r2SCAN meta-GGA run on CoNiSn₄ (R-3m) finished: unit cell volume (hexagonal axes, 18 atoms) = 352.8 Å³, volume per atom = 19.60 Å³
r2SCAN+rVV10 run on CaFeSi (Cmme) finished: unit cell volume (12 atoms) = 228.0 Å³
HSEsol run on indium monobismuthide (P4/nmm) finished: unit cell volume = 117.4 Å³, number of atoms in the cell = 4, volume per atom = 29.35 Å³
DFT (PBEsol) run on NaLiW2O4 (C2/m) finished: unit cell volume = 159.3 Å³, number of atoms in the cell = 16
CHGNet 0.3.0 (machine-learned potential) run on magnesium monosulfide (F-43m) finished: unit cell volume (Z = 4) = 184.4 Å³
r2SCAN meta-GGA run on CsCl-type iron monoaluminide finished: unit cell volume (2 atoms) = 25.30 Å³
DFT (PBE) run on La₃Mn₂As₂F₇ (Imm2) finished: unit cell volume (28 atoms) = 515.8 Å³
r2SCAN+rVV10 run on FeTaTe₃ (P2₁/m) finished: unit cell volume (10 atoms) = 267.5 Å³
r2SCAN meta-GGA run on Hf2TiSiC4 (P3m1) finished: unit cell volume = 110.5 Å³, number of atoms in the cell = 8, volume per atom = 13.81 Å³
r2SCAN+rVV10 run on wurtzite aluminum monophosphide finished: unit cell volume (Z = 2) = 81.84 Å³, volume per atom = 20.46 Å³
mBEEF run on MoRu₃Cu₂ (P4/mmm) finished: unit cell volume (6 atoms) = 78.81 Å³, volume per atom = 13.13 Å³
DFT (PBEsol) run on Ni2SiO4 (Fd-3m) finished: unit cell volume = 516.1 Å³, number of formula units Z = 8